Computed values

Calculations on Ti₂MoN₃ [P3̄m1, trigonal] with DFT-PBEsol yield a unit cell volume of 56.82 Å³ and a number of formula units Z of 1. Calculations on In₆P₃As₂Sb [Pmm2, orthorhombic] with PET-MAD-S 1.6 (machine-learned potential) yield a unit cell volume (12 atoms) of 336.2 Å³. With LAK, we obtain for silicon [P6̄2m, hexagonal] a unit cell volume of 122.0 Å³, a number of atoms in the cell of 9 and a volume per atom of 13.56 Å³. With DFT-r2SCAN, we obtain for Ca₂BrCl₇ [P1, triclinic] a unit cell volume of 273.5 Å³ and a number of formula units Z of 1. Calculations on In2SnMoO8 [Cmmm] with PET-MAD-S 1.6 (machine-learned potential) yield a unit cell volume (24 atoms) of 295.2 Å³. With DFT-r2SCAN, we obtain for LiCu2TaS4 [P-42m] a unit cell volume (Z = 1) of 184.2 Å³. Calculations on TiSn [P63/mmc] with rVV10 yield a volume of the unit cell of 91.59 Å³ and a number of formula units Z of 2. Calculations on strontium nitride [C2/m, monoclinic] with PET-OMat-S (machine-learned potential) yield a volume of the unit cell of 671.8 Å³ and a number of atoms in the cell of 30. Calculations on manganese sesquioxide [Ibca, orthorhombic] with DFT-r2SCAN yield a cell volume (80 atoms) of 830.4 Å³. Calculations on ThHf₂O₆ [P3̄1m, trigonal] with DFT-PBEsol yield a cell volume of 125.3 Å³ and a number of atoms in the cell of 9. With DFT-PBEsol, we obtain for YZrRu₂Cu₂ [P3m1, trigonal] a volume of the conventional unit cell of 193.6 Å³ and a number of atoms in the cell of 12. With MACE-MPA-0 (machine-learned potential), we obtain for Ca2Cu2CoO2S2 [I4/mmm] (remark: doubtful: it relaxed to a cell whose proportions differ from the given one's by over 8%) a unit-cell volume (18 atoms) of 261.9 Å³. Calculations on TiSSe [Pnma] with DFT-PBEsol yield a unit cell volume (Z = 4) of 240.1 Å³. Calculations on fluorite-type barium fluoride with DFT-r2SCAN yield a conventional cell volume (Z = 4) of 237.6 Å³ and a volume per atom of 19.80 Å³. Calculations on LaYO3 [Pnma] with DFT-HSE06 yield a unit cell volume of 283.4 Å³, a number of atoms in the cell of 20 and a volume per atom of 14.17 Å³. Calculations on CuCoS₂ [P2₁/m, monoclinic] with PET-OMat-S (machine-learned potential) yield a volume of the unit cell (Z = 2) of 129.2 Å³.